Calculated properties

With r2SCAN+rVV10, we obtain for CuMnTe2 (P-4m2, tetragonal) a states at the Fermi level per eV per atom of its element (Cu 3d) of 0.29, a states at the Fermi level per eV per atom of its element (Mn 3d) of 0.13, a states at the Fermi level per eV per atom of its element (Te 5s) of 0.007 and a states at the Fermi level per eV per atom of its element (Te 5p) of 0.50. With r2SCAN+rVV10, we obtain for LaZn5(10-10) on TiN(100) a work of separation of 1.49 J/m², a shortest distance across of 1.99 Å and a contact potential of 1.32 eV. Calculations on the (101) surface plane of Ta2Ge (I4/mcm, tetragonal) (top layer Ta, then Ge) with r²SCAN yield an outer atoms move out from slab middle (Ta) of -0.30 Å. With r²SCAN, we obtain for Rb2LiAlF6 (R-3m, rhombohedral) a nearest neighbours (Al–F) of 1.81 Å, a nearest neighbours (Li–F) of 2.05 Å and a nearest neighbours (Rb–F) of 2.86 Å.